DFT results

MgTe4Y2 (C2/m, no. 12), hole-type charge carriers; HSE06 + SOC; S at carrier concentration 1e+18 cm⁻³ and T = 300 K: 403 μV K⁻¹; S at carrier concentration 1e+19 cm⁻³ and T = 300 K: 222 μV K⁻¹; S at carrier concentration 1e+20 cm⁻³ and T = 300 K: 105 μV K⁻¹; S at carrier concentration 1e+21 cm⁻³ and T = 300 K: 30 μV K⁻¹
Au4Mg (I4/m, no. 87); DFT (r2SCAN); real dielectric function ε1(633 nm): -15; dielectric loss factor ε″ at 633 nm wavelength: 8.0